At the r2SCAN level, monoclinic Cd3ZnMn3Sc2 [Cm] shows a cell volume V (Z = 2) of 293.1 Å³ and a volume per atom of 16.29 Å³.

At the r²SCAN+rVV10 level, orthorhombic TiAt2Br [Amm2] shows a cell volume V of 569.0 Å³ and a number of formula units Z of 4.

At the PBEsol level, monoclinic Tb3TlRb2S6 [C2/m] shows a cell volume V of 627.1 Å³, a number of atoms in the cell of 24 and a volume per atom of 26.13 Å³.

According to r2SCAN, tetragonal Cu3Os5Er8 [P4/mmm] has a cell volume V (Z = 1) of 305.9 Å³.

According to r2SCAN, monoclinic Ba3VO6B [P2_1] has a cell volume V of 357.7 Å³, a number of formula units Z of 2 and a volume per atom of 16.26 Å³.

According to MACE-MPA-0 (machine-learned potential), tetragonal LaB12Pb [P4/mmm] has a cell volume V (14 atoms) of 147.6 Å³.

At the Stillinger-Weber (force field) level, Cd3ZnS4 [P-43m] shows a cell volume V (8 atoms) of 188.3 Å³ and a volume per atom of 23.54 Å³.

According to rev-vdW-DF2, trigonal PtSnSSe3 [P3m1] has a cell volume V (6 atoms) of 136.0 Å³.